## YMn₄B (space group P6/mmm, #191)
r²SCAN+SOC results
MAE per unit volume: -2.12 MJ/m³
MCA energy: -0.29 meV per magnetic atom
spin-only magnetisation: 0.64 T

## Mn₂C (space group Pbcn, #60)
DFT (r2SCAN) results
elastic constant C44: 95.4 GPa
elastic constant C55: 89.1 GPa
elastic constant C66: 78.0 GPa

## CuPuSnS₃ (space group P2₁/m, #11)
DFT (r2SCAN) results
distance between the nearest copper and sulfur atoms: 2.33 Å
distance between the nearest tin and sulfur atoms: 2.67 Å
distance between the nearest plutonium and sulfur atoms: 2.79 Å

## Ba₂SbCl (space group R3̄m, #166)
PET-OMAD-S (machine-learned potential) results
remark: without LO-TO splitting
ω_max(Γ): 120 1/cm

## insizwaite (platinum dibismuthide), p-type conduction
r²SCAN+SOC results
remark: The undoped crystal's own electrons and holes change the coefficient by 10 μV/K or more up to 10²¹ per cm³ at 300 K, up to 10²¹ at 600 K and up to 10²¹ at 900 K, and the second set's often at heavier doping and lower temperature too. Those values hang on the overlap, and on giving electrons and holes the same relaxation time. HSE06 gives these bands no gap
Seebeck coefficient at 900 K and a carrier concentration of 1e+18 cm⁻³: 3 μV/K
Seebeck coefficient at 900 K and a carrier concentration of 1e+19 cm⁻³: 3 μV/K
Seebeck coefficient at 900 K and a carrier concentration of 1e+20 cm⁻³: 6 μV/K
Seebeck coefficient at 900 K and a carrier concentration of 1e+21 cm⁻³: 23 μV/K

## hexagonal La2O3 (space group P-3m1), Al on La's site next to N on O's site
hybrid DFT (HSE06) results
remark: N_O(+4) may not be converged
E_bind (> 0 is attractive) for (Al_La-N_O)⁴⁺ formed from Al_La⁰ + N_O⁴⁺: 1.49 eV

## K₂SrP₄O₁₂ (space group I4̄, #82), Cl_O defect, Wyckoff position 8g (0.11, 0.69, 0.04), chemical potential limit giving the lowest defect formation energy
r²SCAN with HSE06 band edges results
formation energy (EF = Eg/2): 1.46 eV

## TiAl₃ (titanium trialuminide) (space group I4/mmm, #139), at 600 kelvin
DFT (r2SCAN) results
median heat-carrier speed in the most thermally conductive direction: 2.6 km s⁻¹
κ-weighted median phonon lifetime for transport along the most conductive direction: 4.0 ps

## Fe₃Ni₄Zn (space group P4/mmm, #123)
DFT (r2SCAN) results
r2SCAN-calculated anisotropy field Ba: -0.80 T
dimensionless magnetic hardness from the r²SCAN meta-GGA: 0.00
theoretical maximum energy product (r2SCAN): 0 kJ/m³
r2SCAN saturation magnetization μ_0M_s: 1.47 T

## gamma-indium(II) selenide (space group R3m, #160)
TASK results
calculated bandgap: 1.60 eV
experiment: band gap 1.25 eV (γ, single crystal, 298 K, PL peak energy, exfoliated multilayer flake about 20 nm thick, photoluminescence)

## Pd2In3 (space group P-3m1), -0.8% biaxial strain in the (0001) plane
HSE03 results
density of electronic states g(E) within roughly 0.2 eV on either side of the Fermi level: 0.246 states/eV per atom

## amorphous Si69Al31 oxynitride with 24% N
a learned potential results
ρ: 2.614 g/cm^3
total atomic number density: 78.178 atoms/nm³
mean coordination number (CN) of cations: 4.053

## amorphous Hf0.6Al0.4O1.8 on SiGe
r²SCAN with hybrid band edges, after melting in r²SCAN results
remark: this method failed its lab check
CBO (insulator relative to the semiconductor): 2.24 eV
VBO (hole barrier): 3.463 eV

## Mg₄ZrZn₅ (space group P4/mmm, #123)
r²SCAN+D3(BJ) results
remark: doubtful: it includes the strain energy of another functional's geometry
heat of formation: -0.14 eV/atom

## Th₃MnSi₅ (space group P6̄2m, #189)
DFT (r2SCAN) results
mean atomic volume: 20.6 Å³/atom

## MgCoP₂O₇ (magnesium cobalt diphosphate) (space group P2₁/c, #14)
r²SCAN+U results
distance between the nearest phosphorus and oxygen atoms: 1.50 Å
distance between the nearest magnesium and oxygen atoms: 1.96 Å
distance between the nearest cobalt and oxygen atoms: 2.06 Å

## Ru₂CoNi₂Al₃ (space group R3m, #160), under uniaxial strain of +1% in the [11̄00] direction
DFT (PBEsol) results
a: 4.120 Å
lattice parameter c: 20.11 Å
mass density: 7.799 g/cm^3
mean nearest-neighbour distance: 2.489 Å
distance from ruthenium to the closest atom in its first coordination shell: 2.458 Å
largest Ru–ligand distance in the first coordination shell: 2.923 Å

## Y4ZrSc3P4 (space group C2/m)
DFT (PBEsol) results
mean atomic volume: 20.1 Å³/atom

## Li3V2(HPO4)2(PO4)2 (space group P1)
r²SCAN+U results
electron DOS effective mass: 7.1 mₑ
effective density of states for electrons at room temperature: 4.8e+20 per cm³
energy of the next same-spin conduction band above the lowest conduction band: 0.12 eV
ΔE from CBM to opposite-spin CBM: 0.91 eV
hole effective mass: 16 mₑ
m*_DOS,h: 7.6 mₑ

## ScSbS₃ (space group C2/m, #12)
r²SCAN+rVV10 results
mean atomic volume: 23.6 Å³/atom

## In₂Se₂.₈₈₉O₀.₁₁₁ (space group P6₁, #169), random mixed crystal
r²SCAN+rVV10 results
avg. NN spacing (In–Se): 2.67 Å
avg. NN spacing (In–O): 2.13 Å

## LaRuSi2 (space group P21/m)
DFT (r2SCAN) results
heat of formation: -0.88 eV/atom

## Ta₃WB₄ (space group Pm, #6)
DFT (r2SCAN) results
electronic DOS at the Fermi energy: 0.25 per eV per atom

## Ge4Si11C (space group Cm), neutral Si vacancy (site 7 of 11), 32-atom cell, from the pure elements
hybrid DFT (HSE06) results
remark: doubtful: it includes the strain energy of another functional's geometry
defect formation energy: 3.16 eV

## ternary skutterudite Ge₃Ir₂Se₃(101̄1)
r²SCAN+rVV10 results
remark: may be polar
surface energy γ: 1.20 J/m^2

## TlCuO (space group I4₁/a, #88)
r²SCAN+U results
calculated direct band gap: 1.24 eV

## Mg₄As₂O (space group I4/mmm, #139)
DFT (LDA) results
elastic stiffness constant C33: 150.5 GPa
elastic stiffness constant C44: 47.67 GPa
Poisson's ratio νH in the Hill approximation: 0.245
polycrystalline longitudinal elastic wave velocity vl: 6.257 km s⁻¹
transverse wave speed cT in a polycrystalline solid: 3.636 km s⁻¹
θD from elastic constants: 477.9 K

## Bi₁₀Te₃ (space group R3̄m, #166)
r²SCAN+rVV10 results
ρλ along the worst axis: 446 ×10⁻¹⁶ Ω m²

## InGaAl₃As₅ (space group Cm, #8)
DFT (r2SCAN) results
mh* (harmonic average over directions): 0.233 mₑ

## Mg₂Cd₃S₅ (space group I4̄m2, #119)
DFT (PBEsol) results
remark: without LO-TO splitting
ω_max(Γ): 380 1/cm

## Na₃LiP₂O₇ (space group C222₁, #20), conduction-band electrons
r²SCAN+SOC results
Seebeck coefficient at 900 K and a carrier concentration of 1e+18 cm⁻³: -552 μV/K
Seebeck coefficient at 900 K and a carrier concentration of 1e+19 cm⁻³: -355 μV/K
Seebeck coefficient at 900 K and a carrier concentration of 1e+20 cm⁻³: -172 μV/K

## Nb₂F₅ (space group Im3̄m, #229)
DFT (r2SCAN) results
rms atomic displacement of niobium per Cartesian direction at 0 K: 0.033 Å
rms atomic displacement of fluorine per Cartesian direction at 0 K: 0.062 Å